type-II clathrate Ge in Fd-3m, neutral Ge vacancy, site 96g at 0.07 0.07 0.37, Ge-rich | r2SCAN | formation energy: 3.64 eV; vs experiment: Ge (diamond cubic, Fd-3m): vacancy formation energy = 2 eV (approximate, charged vacancies, quenching)
PtGa3 in Cmcm | r2SCAN | resistivity times mean free path along worst axis: 19.4 ×10⁻¹⁶ Ω m²
Rb₄ThMo₄O₁₆ in C2/c | r2SCAN | electron effective mass: 15.00 electron masses
Ba₂PdGaAl₆ in R3̄m | r2SCAN | mean interband ε2 from 800 to 2500 nm: 28
Cu8As2P in Immm | r2SCAN | unscreened plasma energy of free electrons: 4.75 eV | least unscreened plasma energy over polarisations: 4.42 eV | lowest plasmon: 17.20 eV | plasmonic quality −ε1/ε2 at 633 nm: 0.35 | sunlight absorbed by an opaque piece: 41 % | daylight through a 10 nm film: 31 %
Ba₂Sr₃Ge₃Si₄ in P6̄2m | r2SCAN | nearest neighbours (Si–Si): 2.42 Å | nearest neighbours (Ge–Si): 2.53 Å | nearest neighbours (Sr–Si): 3.21 Å | nearest neighbours (Ba–Ge): 3.57 Å
Mn₅CrO₈ in C2/m | HSE06 | electronic permittivity: 4.74 | refractive index: 2.18 | birefringence: 0.246 | reflectance below the gap: 0.137 | electronic polarisability: 20.6 Å³ per formula unit
perovskite LaErO₃ | r2SCAN | vibrational free energy (50 K): 50 meV/atom | vibrational free energy (100 K): 48 meV/atom | vibrational free energy (200 K): 34 meV/atom | vibrational free energy (298 K): 12 meV/atom | vibrational free energy (600 K): -95 meV/atom | vibrational free energy (1000 K): -295 meV/atom
SrCdSi in P63/mmc, on the lattice of SrAgSi | PBEsol (remark: doubtful) | resistivity from phonons at 300 K (along c): 249.1 μΩ cm | electrons' mean free path at 300 K: 4.238 nm
DyBi₂O₄I in P4/mmm | HSE06 (remark: 4f levels left out) | calculated least direct gap: 2.67 eV
LaMg₂Au₄In in R3̄m | r2SCAN | field gradient's asymmetry (La): 0.00 | field gradient Vzz (Mg): 1.71 ×10²¹ V/m² | field gradient's asymmetry (Mg): 0.00
CuScOS in P4/nmm | r2SCAN | energy above hull: 82 meV/atom | cohesive energy: 5.52 eV/atom | density: 4.79 g/cm³
TiNi₄Al₅ in P4/mmm | SevenNet-0 (machine-learned potential) | formation energy: -0.65 eV per atom
D03 Fe₃Al | AM05 | volume: 11.2 Å³ per atom
triclinic WO₃ in P1̄ | r2SCANh (remark: without LO-TO splitting) | highest zone-center phonon: 1098 cm⁻¹
Ba₂La₃S₆ in C2/m | r2SCAN+rVV10 | nearest neighbours (La–S): 2.90 Å | nearest neighbours (Ba–S): 3.16 Å
FeCo₃Si₈ in Pm3̄m | r2SCAN | magnetic moment: 0.00 μB per atom
V10Ge6N in P-31m | r2SCAN | mean Bader basin volume (V): 10.7 Å³ | mean Bader basin volume (Ge): 18.2 Å³ | mean Bader basin volume (N): 10.1 Å³
Y₆Ag₅Sn in Immm | r2SCAN | volume: 24.4 Å³ per atom
BaCa₂Pd in Cmcm | r2SCAN | interband ε2 (3 eV): 4.5 | interband ε2 (5 eV): 2.7
Sr₃CaV₄O₁₂ in P2/m | r2SCAN+U | distance to the next valence band of its spin: 0.00 eV
SbO₂ in I4₁/amd | r2SCAN | calculated band gap: 0.00 eV; vs experiment: SbO2 (phase not stated): optical gap = 2.95 eV (UV spectroscopy)
Fr3RbHg2F9 in P-3m1 | HSE06 | sizes of the largest moments within atomic spheres (Hg): 0.16 μB | sizes of the largest moments within atomic spheres (F): 0.12 μB
Y3O4Br in Cmcm, Se on Br's site | HSE06 | transition level above valence band (+1/0): 0.66 eV | transition level below conduction band (+1/0): 5.12 eV | transition level above valence band (0/-1): 1.97 eV | transition level below conduction band (0/-1): 3.80 eV